Computed values

Crystal, Symmetry, Functional, Volume of the unit cell (hexagonal axes) [Å³], Number of formula units Z
Mg3Zn2Se2Te3, R3m, PET-OMat-S (machine-learned potential), 890.9, 3